DFT results

[r2SCAN] LaRuGeN (P4/nmm) (remark: metallic, and in good metals electrons carry most of the heat): κ_e at room temperature (Wiedemann–Franz, PBEsol) = 16 W/m-K, B/G ratio = 2.49, longitudinal sound velocity = 5.31 km s⁻¹, transverse elastic wave velocity v_t = 2.72 km s⁻¹, average sound velocity = 3.05 km s⁻¹, T_D = 350 K, κ_ph,min = 0.89 W/m-K
[a photovoltaic cell's simulation (drift-diffusion, with HSE06's gap and AMSET on r2SCAN's bands)] SbI2Cl (Pnma), light: 405, lifetime: 1, gap: HSE06, bands: semilocal: optical-to-electrical conversion efficiency under 405 nm laser irradiation = 4.0 %, open-circuit photovoltage under laser excitation at 405 nm = 2.24 V, short-circuit responsivity under a 405 nm laser = 40 mA/W, fill factor under 405 nm laser illumination = 45 %